Computed values

When TlSrSeI [R3m] is calculated with r2SCAN+rVV10, the energy spacing of the two uppermost valence bands is 0.63 eV.
When Ca2Ni2RhGe2 [Pmma, orthorhombic] is calculated with DFT (r2SCAN), the imaginary part of the dielectric constant due to interband transitions at 3 eV is 8.5 and the imaginary part of the dielectric constant due to interband transitions at 5 eV is 5.0.
We ran DFT (r2SCAN) on YSc5Al6 [Immm, orthorhombic] and found that its electric field gradient Vzz at Y is -0.82 ×10²¹ V/m² and its ηQ(Y) is 0.78.
When free holes in okayamalite (Ca2SiB2O7) is calculated with r2SCAN + spin-orbit coupling (remark: The holes are so heavy that they may hop rather than move in bands, which the calculation assumes), the Seebeck coefficient α for a doping density of 1e+18/cm³ at 600 K is 865 μV/K, the Seebeck coefficient α for a doping density of 1e+19/cm³ at 600 K is 667 μV/K, the Seebeck coefficient α for a doping density of 1e+20/cm³ at 600 K is 469 μV/K and the Seebeck coefficient α for a doping density of 1e+21/cm³ at 600 K is 270 μV/K.
We ran r2SCAN+U on CoPdF6 [R-3, rhombohedral] and found that its magnetization M is 0.4 μ_B/atom.
When Bi2O2S [Pnnm] is calculated with r2SCAN shifted to the HSE06 gap, the refractive index along the a axis at 589 nm is 3.31, the RI at 589 nm (along b) is 3.10 and the nc(589 nm) is 3.42.
We ran DFT (r2SCAN) on Pt2Cu3Ga8 [Cmmm, orthorhombic] and found that its number of 5d electrons per platinum atom in filled states is 8.9, its mean energy of the filled platinum 5d states measured from the Fermi level is -4.19 eV, its number of 3d electrons per copper atom in filled states is 9.7, its mean energy of the filled copper 3d states measured from the Fermi level is -3.72 eV, its number of 4s electrons per gallium atom in filled states is 1.1 and its mean energy of the filled gallium 4s states measured from the Fermi level is -6.86 eV.
When N incorporated on the S sublattice in Rb2Cu2TiS4 [P42/mcm, tetragonal] is calculated with hybrid DFT (HSE06), the ε(0/1-) − Ev is 0.96 eV and the Ec − ε(0/1-) is 1.68 eV.